First-principles data

Crystal & Space group & Functional & Orbital moments (spins along c, V) [μB] & Orbital moments (spins along a, V) [μB] \\
\hline
tetragonal NiPdV2 & P4/mmm & r²SCAN with spin–orbit coupling & -0.013 & -0.007 \\